First-principles data

[r²SCAN+rVV10 with HSE06 band edges] orthorhombic Ca2GeO4(010) grown on monoclinic ZrS3(001): barrier height for holes going from Ca2GeO4 to ZrS3 = -0.01 eV, barrier height for electrons going from ZrS3 to Ca2GeO4 = 3.48 eV
[r²SCAN+U] Y2MnO4(AsO4) (I-4m2, no. 119): E_above_hull = 67 meV/atom, ρ_calc = 4.61 g/cm3
[r²SCAN+rVV10] hexachlorobenzene (perchlorobenzene), (10-2)-oriented surface: surface energy per unit area = 0.13 J m⁻²
[DFT-r2SCAN] Gd2CoSi2 (C2/m, no. 12): reflectance at a wavelength of 450 nm = 43 %, reflectance at a wavelength of 550 nm = 46 %, reflectance at a wavelength of 633 nm = 46 %, reflectance at a wavelength of 650 nm = 46 %
[r²SCAN+rVV10 with HSE06 band edges] Mg2TeSe (Cm, no. 8), selenium self-interstitial: number of unpaired electrons per defect of charge +2 = 0.00, number of unpaired electrons per defect of charge 0 = 0.00, number of unpaired electrons per defect of charge -1 = 1, number of unpaired electrons per defect of charge -2 = 0.00
[DFT-PBEsol] NiAs-type chromium(II) telluride: current-weighted carrier mean free path ℓ (300 K) = 4.4 nm, spin polarisation of the current towards the majority spin = 8 %
[r²SCAN with HSE06 band edges] CsOH·2H2O (Pca2_1, no. 29), barium-for-cesium substitution, Wyck. 4a, frac. coords. 0.15 0.4 0.39 (remark: further charges may be stable): charge-state transition level (0/+1) referenced to the VBM = 5.20 eV, charge-state transition level (0/+1) under the CBM = 1.23 eV
[DFT-r2SCAN] GaZr3N2 (P6_3/mmc, no. 194): energy of the highest-frequency phonon mode = 64 meV
[DFT-r2SCAN] La3Rh4P4 (Immm): interband imaginary permittivity ε″ at 3 eV = 14, interband imaginary permittivity ε″ at 5 eV = 8.7
[PET-OMat-S+D3(BJ) (machine-learned potential)] CaRe2O8 (P-3m1): Voigt–Reuss–Hill shear modulus = 19.40 GPa, polycrystalline Young's modulus (Hill) = 46.03 GPa, elastic constant C11 = 78.06 GPa, elastic constant C12 = 20.58 GPa, elastic constant C13 = 15.46 GPa, elastic constant C33 = 18.38 GPa
[DFT-r2SCAN] Zr3NbCu2 (P4/mmm, no. 123): net magnetic moment μ = 0.00 μB/atom
[r²SCAN+rVV10] CaBe2As2 (P-3m1, no. 164), elements: metals: lowest antisite pair formation energy = 4.02 eV
[r²SCAN+rVV10] yttrium thiophosphate (C2/m, no. 12): hole effective mass at 2° from [101] = 1.0 m_e, hole effective mass along the b axis = 2.8 m_e, effective hole mass along a direction tilted 24° from the c axis = 6.2 m_e
[BEEF-vdW] Heusler ScNi2Ga, (110)-oriented surface, d_slab = 10.5 Å: E_vac − EF = 4.00 eV
[r²SCAN+rVV10] C16H13Cl2FN2OS (P-1): minimum C–H interatomic distance = 1.08 Å, minimum C–O interatomic distance = 1.23 Å, minimum C–N interatomic distance = 1.30 Å, minimum C–F interatomic distance = 1.34 Å, NN N–N separation = 1.36 Å, NN C–C separation = 1.37 Å
[DFT-r2SCAN] Ti5WIn2 (I4/mmm, no. 139): normalized volume derivative of the magnetic moment, (V/M)(dM/dV) = 1.17, bulk modulus B = 127 GPa